When MgBeTi2V2O8 (Cmc21) is calculated with r2SCAN+U, the conventional cell volume is 574.6 Å³ and the number of atoms in the cell is 56.
We ran r2SCAN+rVV10 on LaCBr (C2/m) and found that its conventional cell volume (Z = 4) is 302.3 Å³.
When Cu2CdIn2Se5 (Cm) is calculated with MACE-MPA-0+D3(BJ) (machine-learned potential), the conventional cell volume is 504.4 Å³, the number of formula units Z is 2 and the volume per atom is 25.22 Å³.
When Ba4Sr3CaBi4 (I-42m) is calculated with HSE06, the conventional cell volume is 1014 Å³ and the number of formula units Z is 2.
When BaYAgS2Se (Cmcm) is calculated with PET-OMAD-S (machine-learned potential), the conventional cell volume (24 atoms) is 591.3 Å³.
We ran PBE on CrMoO6 (P4mm) (remark: doubtful) and found that its conventional cell volume is 120.5 Å³, its number of formula units Z is 1 and its volume per atom is 15.06 Å³.
When InAlB2N4 (I-42m) is calculated with B1WC, the conventional cell volume is 141.6 Å³ and the number of formula units Z is 2.
We ran r2SCAN+rVV10 on VCu7 (Fm-3m) and found that its conventional cell volume is 379.6 Å³ and its number of formula units Z is 4.
We ran PBE on Al3PSb2 (I-4m2) and found that its conventional cell volume is 322.1 Å³ and its number of formula units Z is 2.
We ran r2SCAN+rVV10 on Cs2Sc2ZrSe6 (C2/m) and found that its conventional cell volume is 670.6 Å³, its number of atoms in the cell is 22 and its volume per atom is 30.48 Å³.
We ran r²SCAN on Ga3Al2As5 (I-4m2) and found that its conventional cell volume is 456.0 Å³, its number of formula units Z is 2 and its volume per atom is 22.80 Å³.
We ran revTPSS on NiAs-type IrSn (P63/mmc) and found that its conventional cell volume is 76.27 Å³, its number of atoms in the cell is 4 and its volume per atom is 19.07 Å³.